Calculated properties

compound, space group, theory, result
VS2 (vanadium disulfide), No. 160, r2SCAN+rVV10, cell volume (hexagonal axes) 158.8 Å³; number of atoms in the cell 9
ScIn3N4, Pm-3m, GGA-PBE, cell volume (8 atoms) 103.7 Å³
VCrO5, No. 9, r2SCAN+U, unit-cell volume 381.1 Å³; number of atoms in the cell 28
Ba3S2F2, R-3m, r2SCAN+rVV10, volume of the unit cell (hexagonal axes) 565.1 Å³; number of atoms in the cell 21; volume per atom 26.91 Å³
Cu3Au-type Ir3Zr, -, revPBE, unit cell volume (Z = 1) 63.47 Å³
Mn2RuC6N6, P-31m, MACE-MPA-0 (machine-learned potential), volume of the unit cell (15 atoms) 220.8 Å³
Ba2NbTiO6, P4/mmm, MACE-MPA-0 (machine-learned potential), unit cell volume 137.9 Å³; number of atoms in the cell 10; volume per atom 13.79 Å³
AlCr2V3, No. 123, r²SCAN, unit cell volume 77.16 Å³; number of formula units Z 1